Calculated properties

Task: estimate the DFT (r2SCAN) result for TlTbP2Se6 [No. 4].
Answer: refractive index for polarisation parallel to the b-axis 2.728, index of refraction (polarization at polar angle 61° from z, azimuth 180° from x) 2.728 and index of refraction (polarization at polar angle 29° from z, azimuth 0° from x) 2.771

Task: estimate the DFT (r2SCAN) result for La2ZnTi2O8 [No. 115].
Answer: ordinary index of refraction n_o (E ⊥ c) 2.204 and refractive index for light polarized along the c axis 2.166

Task: estimate the r2SCAN and r2SCAN+rVV10 result for Mg2HgSe3 [No. 9].
Answer: refractive index for polarisation parallel to the b-axis 2.351, index of refraction (polarization at polar angle 87° from z, azimuth 180° from x) 2.359 and index of refraction (polarization at polar angle 3° from z, azimuth 0° from x) 2.391

Q: What does DFT (r2SCAN) give for KAg2PS4 [I-42m]?
A: The ordinary index of refraction n_o (E ⊥ c) is 2.362 and the refractive index for light polarized along the c axis is 2.214.

Task: estimate the DFT (r2SCAN) result for Sr3SnSe4 [No. 25].
Answer: refractive index for light polarized along the a axis 2.937, refractive index for polarisation parallel to the b-axis 2.474 and refractive index for light polarized along the c axis 2.790

Task: estimate the DFT (r2SCAN) result for ε-GaTe.
Answer: ordinary index of refraction n_o (E ⊥ c) 3.051 and refractive index for light polarized along the c axis 2.654

Q: What does r2SCAN and r2SCAN+rVV10 give for wurtzite ZnTe [No. 186]?
A: The ordinary index of refraction n_o (E ⊥ c) is 2.754 and the refractive index for light polarized along the c axis is 2.784.
In experiments on ZnTe (cubic, point group -43m, F-43m), the refractive index is 3.06 (single crystal, at 589 nm). In experiments on ZnTe (zincblende, F-43m), the refractive index is 2.8 (at 1030 nm).

Task: estimate the r2SCAN and r2SCAN+rVV10 result for MgCdSn2P4 [I-4].
Answer: ordinary index of refraction n_o (E ⊥ c) 3.012 and refractive index for light polarized along the c axis 3.067